DFT results

r2SCAN+U predicts that a (010) slab of BaCoF4 in Cc (F termination above F and Ba, from the bulk band edges) has a surface ionization potential (IP) of 6.4 eV.
HSE06 gives a (20-1) slab of Ba2Ca(BO3)2 in C2/m (BO termination above Ba, from the bulk band edges) a surface ionization potential (IP) of 6.2 eV.